DFT results

Within r2SCAN+rVV10, monoclinic K$_4$PdAuH$_8$ [C2/m] is found to have a density of 3.03 g/cc, a decomposition energy (negative if stable) of 48 meV per atom, an E$_{coh}$ of 2.44 eV/atom and a N(E$_F$) of 0.23 per eV per atom.

tetragonal Zn$_5$TeSe$_4$ [I$\bar{4}$] was studied in r2SCAN+rVV10, where its density equals 5.45 g/cc, its decomposition energy (negative if stable) equals 10 meV per atom and its E$_{coh}$ equals 2.93 eV/atom.

tetragonal CrO [I4/mmm] was studied in r2SCAN, where its density equals 5.53 g/cc, its decomposition energy (negative if stable) equals 376 meV per atom, its E$_{coh}$ equals 4.82 eV/atom and its N(E$_F$) equals 0.41 per eV per atom.

monoclinic NaBiHf$_2$O$_6$ [C2/m] was studied in r2SCAN, where its density equals 8.66 g/cc, its decomposition energy (negative if stable) equals 20 meV per atom and its E$_{coh}$ equals 6.18 eV/atom.

tetragonal CsSrBrCl$_2$ [I4/mcm] was studied in r2SCAN+rVV10, where its density equals 3.44 g/cc, its decomposition energy (negative if stable) equals 27 meV per atom and its E$_{coh}$ equals 3.93 eV/atom.

orthorhombic LuPdZn$_2$ [Cmcm] was studied in r2SCAN, where its density equals 9.79 g/cc, its E$_{coh}$ equals 3.44 eV/atom and its N(E$_F$) equals 0.496 per eV per atom.

ScHf3CN3 [Pm-3m] was studied in r2SCAN, where its density equals 11.22 g/cc, its E$_{coh}$ equals 7.48 eV/atom and its N(E$_F$) equals 0.22 per eV per atom.

monoclinic CrNbCl$_2$F$_4$ [C2/c] was studied in r2SCAN+U, where its density equals 2.70 g/cc and its decomposition energy (negative if stable) equals 66 meV per atom.

Within r2SCAN+rVV10, monoclinic Si$_4$BiAs$_5$ [Cm] is found to have a density of 4.79 g/cc, a decomposition energy (negative if stable) of 37 meV per atom and an E$_{coh}$ of 3.77 eV/atom.

AlB2-type ZrB2 [P6/mmm] was studied in r2SCAN, where its density equals 6.07 g/cc, its decomposition energy (negative if stable) equals -279 meV per atom, its E$_{coh}$ equals 7.09 eV/atom and its N(E$_F$) equals 0.09 per eV per atom. In experiments on it, the density is 6.09 g/cm³ (AlB2 type, X-ray density) and the cohesive energy is 7.11 eV per atom (hexagonal, atomization energy from thermochemical data at 298 K).

TiN was studied in r2SCAN, where its density equals 5.42 g/cc, its E$_{coh}$ equals 6.68 eV/atom and its N(E$_F$) equals 0.41 per eV per atom. Experimentally, it has a density of 5.4 g/cm³ (cubic (fcc)) and a cohesive energy of 305 kcal/mol.

Within r2SCAN+rVV10, rhombohedral CsCd$_4$As$_3$ [R$\bar{3}$m] is found to have a density of 6.05 g/cc, an E$_{coh}$ of 2.25 eV/atom and a N(E$_F$) of 0.013 per eV per atom.

Within r2SCAN, orthorhombic MnFe$_2$C [Pnma] is found to have a density of 7.53 g/cc, a decomposition energy (negative if stable) of 153 meV per atom, an E$_{coh}$ of 4.92 eV/atom and a N(E$_F$) of 0.46 per eV per atom.

Within r2SCAN, cubic AgAuCd$_2$ [Fm$\bar{3}$m] is found to have a density of 11.75 g/cc, an E$_{coh}$ of 2.27 eV/atom and a N(E$_F$) of 0.24 per eV per atom.

Within PBE, rhombohedral MgIn$_3$ [R$\bar{3}$m] is found to have a density of 5.98 g/cc, a decomposition energy (negative if stable) of 15 meV per atom, an E$_{coh}$ of 2.14 eV/atom and a N(E$_F$) of 0.45 per eV per atom.

Within r2SCAN, tavorite-type LiAl(PO$_4$)F is found to have a density of 3.11 g/cc, a decomposition energy (negative if stable) of -27 meV per atom and an E$_{coh}$ of 5.56 eV/atom. In experiments on it, the density is 3.11 g/cm³ (amblygonite, measured specific gravity, natural mineral).

Within r2SCAN, orthorhombic NbTc$_2$Ge [Cmcm] is found to have a density of 10.05 g/cc, a decomposition energy (negative if stable) of 7 meV per atom, an E$_{coh}$ of 6.03 eV/atom and a N(E$_F$) of 0.58 per eV per atom.

Within r2SCAN+rVV10, hexagonal KAuSb [P6$_3$/mmc] is found to have a density of 6.37 g/cc, an E$_{coh}$ of 2.91 eV/atom and a N(E$_F$) of 0.55 per eV per atom.

Within r2SCAN, monoclinic La$_2$CuRuO$_6$ [P2$_1$/c] is found to have a density of 7.20 g/cc, an E$_{coh}$ of 5.91 eV/atom and a N(E$_F$) of 0.112 per eV per atom.

cubic NiBe$_3$ [Fm$\bar{3}$m] was studied in r2SCAN, where its density equals 4.26 g/cc, its decomposition energy (negative if stable) equals 36 meV per atom, its E$_{coh}$ equals 4.28 eV/atom and its N(E$_F$) equals 0.29 per eV per atom.

Within r2SCAN+rVV10, hexagonal Fe$_2$Ga$_2$S$_5$ [P6$_3$/mmc] is found to have a density of 4.03 g/cc, an E$_{coh}$ of 4.14 eV/atom and a N(E$_F$) of 0.56 per eV per atom.

Within r2SCAN, Cs2NiO3 [Immm] is found to have a density of 4.93 g/cc, a decomposition energy (negative if stable) of 176 meV per atom, an E$_{coh}$ of 3.52 eV/atom and a N(E$_F$) of 0.38 per eV per atom.

Within r2SCAN, tetragonal LiGaO$_2$ [I$\bar{4}$2d] is found to have a density of 4.20 g/cc. In experiments on LiGaO2 (orthorhombic, class 2mm, Pna21), the density is 4.19 g/cm³.

Within r2SCAN, cubic CaPd$_2$H [Fd$\bar{3}$m] is found to have a density of 6.57 g/cc, a decomposition energy (negative if stable) of 71 meV per atom, an E$_{coh}$ of 3.70 eV/atom and a N(E$_F$) of 0.17 per eV per atom.

Sc3Ir3BeSi2 [P-62m] was studied in r2SCAN, where its density equals 9.56 g/cc, its decomposition energy (negative if stable) equals 33 meV per atom, its E$_{coh}$ equals 6.26 eV/atom and its N(E$_F$) equals 0.34 per eV per atom.

Within r2SCAN+U, triclinic BaLaNiTcO$_6$ [P1] is found to have a density of 6.92 g/cc and a decomposition energy (negative if stable) of 27 meV per atom.

orthorhombic EuCr$_2$B$_6$ [Immm] was studied in PBE, where its density equals 6.36 g/cc, its decomposition energy (negative if stable) equals -9 meV per atom, its E$_{coh}$ equals 5.81 eV/atom and its N(E$_F$) equals 0.56 per eV per atom.

Within r2SCAN, orthorhombic Th(SO$_4$)(SeO$_3$) [Pmn2$_1$] is found to have a density of 4.01 g/cc, a decomposition energy (negative if stable) of 28 meV per atom and an E$_{coh}$ of 5.23 eV/atom.

tetragonal BaIr$_2$P$_2$ [I4/mmm] was studied in r2SCAN, where its density equals 9.70 g/cc, its E$_{coh}$ equals 5.59 eV/atom and its N(E$_F$) equals 0.49 per eV per atom.

Na3Co2SbO6 [C2/m] was studied in r2SCAN+U, where its density equals 5.05 g/cc and its decomposition energy (negative if stable) equals -50 meV per atom.

tetragonal LaAc$_2$Bi$_3$Te$_2$ [I4/mmm] was studied in PBEsol, where its density equals 8.83 g/cc and its N(E$_F$) equals 0.26 per eV per atom.

Within r2SCAN, CdSnO3 [Pnma] is found to have a density of 7.65 g/cc, a decomposition energy (negative if stable) of 9 meV per atom and an E$_{coh}$ of 4.21 eV/atom. Experiment gives CdSnO3 (Pnma) a density of 7.615 g/cm³ (perovskite type, X-ray cell volume).